Calculated properties

r2SCAN+rVV10 predicts that Bi3 La5 (#193) has a density of states at the Fermi level of 0.72 per eV per atom.

r²SCAN predicts that Au1 Pd9 Sb2 (#123) has a density of states at the Fermi level of 0.46 per eV per atom.

r²SCAN predicts that Sc4Mg5Zr4 (I4/m) has a density of states at the Fermi level of 0.86 per eV per atom.

r²SCAN predicts that C40 vanadium disilicide (#180) has a density of states at the Fermi level of 0.52 per eV per atom.

r²SCAN predicts that FeCoP2 (Pmn21) has a density of states at the Fermi level of 0.24 per eV per atom.

r²SCAN predicts that La1 P2 Pd2 Sr1 (#164) has a density of states at the Fermi level of 0.23 per eV per atom.

r²SCAN gives Cr1 Se3 U1 (#62) a density of states at the Fermi level of 0.46 per eV per atom.

r²SCAN predicts that Ga2 Hf2 Pd1 (#127) has a density of states at the Fermi level of 0.36 per eV per atom.

r²SCAN predicts that Ga1 N4 Zr6 (#63) has a density of states at the Fermi level of 0.43 per eV per atom.

r²SCAN gives Sr2RhHfO6 (Fm-3m) a density of states at the Fermi level of 0.33 per eV per atom.

r²SCAN gives Ru4 V1 Zr5 (#123) a density of states at the Fermi level of 0.31 per eV per atom.

r²SCAN gives Ag2 Ba3 Mg9 (#71) a density of states at the Fermi level of 0.65 per eV per atom.

r²SCAN predicts that LaScAg (P4/nmm) has a density of states at the Fermi level of 0.94 per eV per atom.

r²SCAN gives La2 Rh1 Si3 (#191) a density of states at the Fermi level of 0.35 per eV per atom.

r²SCAN predicts that Tl5 Y3 (#63) has a density of states at the Fermi level of 0.49 per eV per atom.

r²SCAN gives Au4 Sb1 Sn2 (#11) a density of states at the Fermi level of 0.42 per eV per atom.